DFT results

According to DFT (r2SCAN), Fe$_{3}$Al (No. 139) has an elastic constant (C11) of 212 GPa, an elastic constant (C12) of 110 GPa, an elastic constant (C13) of 143 GPa, an elastic constant (C33) of 163 GPa, an elastic constant (C44) of 139 GPa and an elastic constant (C66) of 51.2 GPa.

At the r²SCAN+rVV10 level, Y$_{4}$PtTe$_{2}$Se (No. 10) shows a nearest neighbours (Y–Pt) of 2.78 Å, a nearest neighbours (Y–Se) of 2.90 Å and a nearest neighbours (Y–Te) of 3.08 Å.